Cs2Ga2Te5 (C2/c) by PBEsol => volume of the conventional unit cell 1426 Å³, number of atoms in the cell 36